Q: What does RPBE give for the (210) face of Heusler Ni₂MnSn?
A: The RPBE ΔE_ads(*H) is -0.49 eV.

Task: estimate the r2SCAN+rVV10 result for KRuAs in P4/nmm.
Answer: volume 28 Å^3/atom

Task: estimate the GGA-PBE result for ThUGaAl₃ in R3m.
Answer: magnetic moment 0.0 Bohr magnetons per atom

Task: estimate the GGA-PBEsol result for Mo₂IrCu in Pmm2.
Answer: ΔH_f -0.1 eV/atom

Task: estimate the r²SCAN result for CaAl₂Ga₂ in P-3m1.
Answer: density of states N(E) averaged over approximately E_F ± 0.2 eV 0.416 states/eV per atom, ħω_p (directional average) 5.007 eV, ab-plane unscreened plasma frequency 5.561 eV, free-carrier plasma energy in the c direction 3.655 eV, orientation-averaged ρλ product 15.06 10⁻¹⁶ Ω m² and ρ_0λ within the basal plane 12.27 10⁻¹⁶ Ω m²

Task: estimate the r²SCAN result for ThIrPtSi₂ in P4/nmm.
Answer: bulk modulus B_0 188 GPa

Q: What does r2SCAN+rVV10 give for Cu₂MnTe₂ in P-4m2?
A: The crystallographic density D_x is 6.30 g/cm³, the energy above the lowest-energy combination of other phases is 134 meV/atom and the E_coh is 3.48 eV/atom.

Q: What does GW (G0W0@PBE) give for half-Heusler HfNiSi (P = 2 GPa)?
A: The computed band gap E_g is 1.3 eV.